Calculated properties

monoclinic CsTl2U3S8 (space group #8) by r2SCAN+rVV10 → onset of opposite-spin states below the top of the valence band 1.03 eV, spin splitting between the conduction band edges 1.00 eV
cubic CaCu3Ge4O12 (space group #204) by r2SCAN meta-GGA → onset of opposite-spin states below the top of the valence band 0.11 eV, spin splitting between the conduction band edges 0.44 eV
triclinic Li4Mn3Sb(PO4)4 (space group #1) by r2SCAN+U → onset of opposite-spin states below the top of the valence band 0.88 eV, spin splitting between the conduction band edges 1.20 eV
tetragonal CuGaCrO4 (space group #91) by r2SCAN+U → onset of opposite-spin states below the top of the valence band 0.95 eV, spin splitting between the conduction band edges 2.43 eV
tetragonal Yb2NpO6 (space group #136) by r2SCAN+U → onset of opposite-spin states below the top of the valence band 0.31 eV, spin splitting between the conduction band edges 1.60 eV
monoclinic Na3Sc2USe6 (space group #12) by r2SCAN meta-GGA → onset of opposite-spin states below the top of the valence band 1.86 eV, spin splitting between the conduction band edges 0.17 eV
orthorhombic K2CmF6 (space group #71) by r2SCAN meta-GGA → onset of opposite-spin states below the top of the valence band 0.87 eV, spin splitting between the conduction band edges 2.90 eV